Simulation summary

r2SCAN+rVV10 run on Cs3Ag2I7 in I4/mmm, tetragonal finished: unit cell volume (Z = 2) = 998.4 Å³
HSE12 run on Pb4Sn2S2TeSe3 in C2, monoclinic finished: volume of the unit cell = 692.9 Å³, number of atoms in the cell = 24, volume per atom = 28.87 Å³
MEAM (force field) run on MnCo2Ni5 in Cmmm finished: unit cell volume (Z = 2) = 178.0 Å³
DFT (PBEsol) run on CSi3 in Cm, monoclinic finished: unit cell volume = 229.7 Å³, number of atoms in the cell = 16, volume per atom = 14.36 Å³